{"formula": "SrCaCo2O5", "sg": "Pmmm", "xc": "r2SCAN meta-GGA", "magnetic moment [μB/formula unit]": 0.00}
{"formula": "Cl6KMnSr", "sg": "C2/c, no. 15", "xc": "r²SCAN+U+rVV10", "magnetic moment [μB/formula unit]": 4.00}
{"formula": "Sr3Bi2Se6", "sg": "Cmcm", "xc": "HSE06+D3", "magnetic moment [μB/formula unit]": 0.00}
{"formula": "KTaS3", "sg": "Cc", "xc": "r²SCANh", "magnetic moment [μB/formula unit]": 0.00}